Formula & Space group & Theory & Mean atomic volume [Å3/atom] \\
\hline
RbRh2As2 & I4/mmm & r2SCAN & 23 \\